crystal, space group, system, method, solution enthalpy ΔH_sol of copper [eV], enthalpy of solution of Cu at saturation [eV], lattice volume change per dissolved copper atom [Å3], excess of the dissolution enthalpy at saturation over its element-referenced value [eV]
W3B, Cmcm, dilute Cu impurity, r²SCAN, 1.05, 1.05, -3.7, 0.00